lutetium rhodium copper germanide Lu<sub>2</sub>RhCuGe<sub>4</sub> (space group Amm2), under uniaxial strain of -1% in the [010] direction; MACE-MPA-0 (machine-learned potential); V/N: 18.3 Å^3/atom
KYGeS4 (space group P21), holes; HSE06 + spin-orbit coupling; Seebeck coefficient at 900 K and a carrier concentration of 1e+18 cm⁻³: 705 μV/K; Seebeck coefficient at 900 K and a carrier concentration of 1e+19 cm⁻³: 507 μV/K; Seebeck coefficient at 900 K and a carrier concentration of 1e+20 cm⁻³: 311 μV/K; Seebeck coefficient at 900 K and a carrier concentration of 1e+21 cm⁻³: 134 μV/K
radium phosphide RaP<sub>8</sub> (space group P-1); DFT-HSE06; calculated bandgap energy: 1.51 eV
scandium tungsten carbide ScW<sub>2</sub>C<sub>3</sub> (space group P6<sub>3</sub>/mcm); anisotropic Eliashberg theory in r2SCAN; anisotropic Migdal–Eliashberg critical temperature T<sub>c</sub> calculated with r²SCAN: 0.0 K
CaLaPt<sub>8</sub>Ga<sub>2</sub> intermetallic (space group P6/mmm); DFT-r2SCAN; reflectance at 450 nm: 58 %; reflectance at 550 nm: 57 %; reflectance at 633 nm: 63 %; reflectance at 650 nm: 64 %
Ti<sub>3</sub>Ga<sub>4</sub> intermetallic (space group I4/mmm); DFT-r2SCAN; occupation n_3d per Ti atom: 2.9; occupied Ti 3d band centre relative to E<sub>F</sub>: -1.42 eV; occupation n_4s per Ga atom: 1.1; occupied Ga 4s band centre relative to E<sub>F</sub>: -6.89 eV; occupation n_4p per Ga atom: 2.4; occupied Ga 4p band centre relative to E<sub>F</sub>: -3.26 eV
potassium sodium gallium phosphide K<sub>6</sub>Na<sub>3</sub>GaP<sub>4</sub> (space group P6<sub>3</sub>/mmc); r2SCAN + spin-orbit coupling; spin-splitting energy ΔE (VB): 0.00 meV; k-linear spin-splitting coefficient of the valence band: 0.00 eV Å; conduction-electron spin splitting: 0.00 meV; conduction-band spin-splitting constant α: 0.00 eV Å
VCrIr<sub>3</sub>Mn<sub>3</sub> intermetallic (space group P-6m2), under uniaxial strain of +1% in the [11-20] direction; DFT-PBEsol; lattice parameter along the a axis: 5.247 Å; unit-cell parameter c: 4.107 Å; ρ: 14.23 g/cc; nearest-neighbor distance averaged over all atoms: 2.530 Å; shortest Cr nearest-neighbour distance: 2.507 Å; longest Cr–neighbour distance in the first coordination sphere: 2.649 Å
iridium silicide Ir<sub>3</sub>Si<sub>5</sub> (space group P2<sub>1</sub>/c), N<sub>Si</sub> center, 4e site (0.45, 0.22, 0.31); r2SCAN with HSE06 band edges; (-/2-) thermodynamic transition level above the valence band edge: 1.20 eV; (-/2-) thermodynamic transition level below the conduction band edge: 0.30 eV; (2-/3-) thermodynamic transition level above the valence band edge: 1.29 eV; (2-/3-) thermodynamic transition level below the conduction band edge: 0.21 eV
Ti<sub>6</sub>Rh<sub>7</sub>Al<sub>16</sub> intermetallic (space group Fm-3m), Al<sub>Rh</sub>[0] center (site 1 of 2), 29 atoms/cell; DFT-PBEsol; density of states within about 0.4 eV of the Fermi energy: 0.399 states/eV per atom
thallium scandium sulfide TlScS<sub>2</sub> (space group P6<sub>3</sub>/mmc); DFT-r2SCAN; electric field gradient (EFG) V<sub>zz</sub> at sulfur nuclei: 1.20 ×10²¹ V/m²; η<sub>Q</sub>(S): 0.00; size of the S NMR quadrupolar coupling C<sub>Q</sub>: 2.02 MHz; frequency of the uppermost S NQR line: 1.01 MHz
SrCaBi (space group P4/nmm); r2SCAN+rVV10; bulk elastic modulus: 32 GPa
(CNS<sub>3</sub>Br)(AsF<sub>6</sub>) (space group P-1); DFT-HSE06; calculated bandgap energy: 1.44 eV
BaRh<sub>2</sub>AsP (space group Cmcm); DFT-r2SCAN; single-crystal elastic constant C44: 33.6 GPa; single-crystal elastic constant C55: 50.8 GPa; single-crystal elastic constant C66: 27.9 GPa
scandium gold germanide Sc<sub>2</sub>AuGe<sub>2</sub> (space group P4/mbm); DFT-r2SCAN; ρ × λ (worst axis): 18.4 ×10⁻¹⁶ Ω m²
pyrochlore Lu2Ti2O7 (space group Fd-3m), Lu 4d5/2 core level; DFT-HSE06; E<sub>B</sub> referred to the valence-band maximum (VBM): 188.37 eV
cesium potassium sodium chloride CsK<sub>2</sub>Na<sub>3</sub>Cl<sub>6</sub> (space group C2/m); r2SCAN+rVV10; mean Bader effective charge Q<sub>B</sub> of Cs: 0.83 e; mean Bader effective charge Q<sub>B</sub> of K: 0.85 e; mean Bader effective charge Q<sub>B</sub> of Na: 0.89 e; mean Bader effective charge Q<sub>B</sub> of Cl: -0.86 e
thulium aluminum silicide TmAlSi (space group Cmcm); DFT-r2SCAN; V/N: 18.8 Å^3/atom
PdIn<sub>2</sub> intermetallic (space group Fm-3m); DFT-r2SCAN; electronic density of states at the Fermi level N(E<sub>F</sub>): 0.37 per eV per atom
yttrium scandium nitride YScN<sub>2</sub> (space group R-3m); r2SCAN + spin-orbit coupling (remark: The undoped crystal's own electrons and holes change the coefficient by 10 μV/K or more up to 10¹⁹ per cm³ at 600 K and up to 10¹⁹ at 900 K, and the second set's often at heavier doping and lower temperature too. Those values, of which some even have their sign reversed, hang on the gap, and on giving electrons and holes the same relaxation time. r2SCAN usually makes a gap too narrow. HSE06 gives these bands a gap of 0.94 eV); undoped electrical conductivity over relaxation time along the a axis at 300 K: 0.00099 ×10¹⁸ per Ω m s; undoped electrical conductivity over relaxation time along the a axis at 600 K: 0.16 ×10¹⁸ per Ω m s; undoped electrical conductivity over relaxation time along the a axis at 900 K: 1.1 ×10¹⁸ per Ω m s; intrinsic c-axis conductivity per unit relaxation time (σ<sub>c</sub>/τ) at T = 300 K: 0.0011 ×10¹⁸ per Ω m s; intrinsic c-axis conductivity per unit relaxation time (σ<sub>c</sub>/τ) at T = 600 K: 0.16 ×10¹⁸ per Ω m s; intrinsic c-axis conductivity per unit relaxation time (σ<sub>c</sub>/τ) at T = 900 K: 1.1 ×10¹⁸ per Ω m s
Ca<sub>8</sub>Pt<sub>2</sub>Cu intermetallic (space group Cm); DFT-r2SCAN; electric field gradient (EFG) V<sub>zz</sub> at copper nuclei: 1.81 ×10²¹ V/m²; η<sub>Q</sub>(Cu): 0.88; size of the Cu NMR quadrupolar coupling C<sub>Q</sub>: 9.64 MHz; frequency of the uppermost Cu NQR line: 5.41 MHz
Li3Mn4O8 (space group C2/m); r2SCAN+U; m<sub>h</sub>* (∥ b): 2.3 m_e; m<sub>h</sub> at 16° to the (100) plane normal: 3.1 m_e; hole effective mass at 16° from the c axis: 8.9 m_e
Rb<sub>2</sub>KBa<sub>2</sub>W<sub>2</sub>O<sub>8</sub>(AsO<sub>4</sub>) (space group P-1); DFT-r2SCAN; clamped-ion dielectric permittivity ε(∞): 2.56; frequency of the lowest-lying optic mode at the zone centre: 26 cm^-1; highest zone-centre phonon wavenumber with the longitudinal-optical (LO) correction: 950 cm^-1
BaPt<sub>3</sub>In<sub>4</sub> intermetallic (space group P4/mmm); DFT-r2SCAN; electronic density of states at the Fermi level N(E<sub>F</sub>): 0.48 per eV per atom